## Li4Mn3CoO8 [P2, no. 3]
PBE+U results
cell volume V (16 atoms): 146.6 Å³
volume per atom: 9.160 Å³

## V3PtN [Pm-3m, no. 221]
LDA results
cell volume V: 57.88 Å³
number of formula units Z: 1